Crystal  Space group  Theory  Result
RbGdMnTe3 (rubidium gadolinium manganese telluride)  Cmcm  r2SCAN+rVV10  electric field gradient (EFG) Vzz at rubidium nuclei -0.36 ×10²¹ V/m²; EFG asymmetry parameter η at the Rb site 0.81; Rb NQCC (absolute value) 1.17 MHz; highest pure quadrupole resonance frequency of rubidium 0.645 MHz; electric field gradient (EFG) Vzz at gadolinium nuclei 5.49 ×10²¹ V/m²; EFG asymmetry parameter η at the Gd site 0.06
POCl2F  P21/c  r2SCAN+rVV10  electric field gradient (EFG) Vzz at fluorine nuclei 17.5 ×10²¹ V/m²; EFG asymmetry parameter η at the F site 0.06
Eu2BN2Br  R-3m  r2SCAN meta-GGA  electric field gradient (EFG) Vzz at bromine nuclei 3.54 ×10²¹ V/m²; EFG asymmetry parameter η at the Br site 0.00; Br NQCC (absolute value) 26.4 MHz; highest pure quadrupole resonance frequency of bromine 13.2 MHz
Sc6CBi2  Fm-3m  r2SCAN meta-GGA  electric field gradient (EFG) Vzz at scandium nuclei -8.19 ×10²¹ V/m²; EFG asymmetry parameter η at the Sc site 0.00; Sc NQCC (absolute value) 43.5 MHz; highest pure quadrupole resonance frequency of scandium 9.33 MHz; electric field gradient (EFG) Vzz at carbon nuclei 0.00 ×10²¹ V/m²; electric field gradient (EFG) Vzz at bismuth nuclei 0.00 ×10²¹ V/m²
La2Ni3PtAs4 (lanthanum nickel platinum arsenide)  P-4m2  r2SCAN meta-GGA  electric field gradient (EFG) Vzz at lanthanum nuclei -2.33 ×10²¹ V/m²; EFG asymmetry parameter η at the La site 0.69; La NQCC (absolute value) 11.6 MHz; highest pure quadrupole resonance frequency of lanthanum 2.36 MHz
intermetallic Y2Ni3RhGa4  P-4m2  r2SCAN meta-GGA  electric field gradient (EFG) Vzz at yttrium nuclei 2.06 ×10²¹ V/m²; EFG asymmetry parameter η at the Y site 0.24; electric field gradient (EFG) Vzz at rhodium nuclei 2.53 ×10²¹ V/m²; EFG asymmetry parameter η at the Rh site 0.00
intermetallic La12Co6Ni  Im-3  r2SCAN meta-GGA  electric field gradient (EFG) Vzz at lanthanum nuclei -8.47 ×10²¹ V/m²; EFG asymmetry parameter η at the La site 0.54; La NQCC (absolute value) 42.2 MHz; highest pure quadrupole resonance frequency of lanthanum 8.76 MHz; electric field gradient (EFG) Vzz at cobalt nuclei -2.92 ×10²¹ V/m²; EFG asymmetry parameter η at the Co site 0.16
AgBiPtTe3 (silver bismuth platinum telluride)  Pnma  r2SCAN+rVV10  electric field gradient (EFG) Vzz at silver nuclei 6.69 ×10²¹ V/m²; EFG asymmetry parameter η at the Ag site 0.09; electric field gradient (EFG) Vzz at bismuth nuclei 11.1 ×10²¹ V/m²; EFG asymmetry parameter η at the Bi site 0.70; Bi NQCC (absolute value) 114 MHz; highest pure quadrupole resonance frequency of bismuth 18.2 MHz
Ta4NbSn  C2/m  r2SCAN meta-GGA  electric field gradient (EFG) Vzz at niobium nuclei 11.9 ×10²¹ V/m²; EFG asymmetry parameter η at the Nb site 0.05; Nb NQCC (absolute value) 92.0 MHz; highest pure quadrupole resonance frequency of niobium 15.3 MHz; electric field gradient (EFG) Vzz at tin nuclei -3.39 ×10²¹ V/m²; EFG asymmetry parameter η at the Sn site 0.41
YAlWO6  P-31c  r2SCAN meta-GGA  electric field gradient (EFG) Vzz at yttrium nuclei -2.60 ×10²¹ V/m²; EFG asymmetry parameter η at the Y site 0.00; electric field gradient (EFG) Vzz at aluminum nuclei -0.138 ×10²¹ V/m²; EFG asymmetry parameter η at the Al site 0.00; Al NQCC (absolute value) 0.488 MHz; highest pure quadrupole resonance frequency of aluminum 0.146 MHz
SrIrPtAl2  P4/nmm  r2SCAN meta-GGA  electric field gradient (EFG) Vzz at strontium nuclei -0.32 ×10²¹ V/m²; EFG asymmetry parameter η at the Sr site 0.00; Sr NQCC (absolute value) 2.38 MHz; highest pure quadrupole resonance frequency of strontium 0.396 MHz
intermetallic RhPd6Zn5  Cmmm  r2SCAN meta-GGA  electric field gradient (EFG) Vzz at rhodium nuclei 1.95 ×10²¹ V/m²; EFG asymmetry parameter η at the Rh site 0.11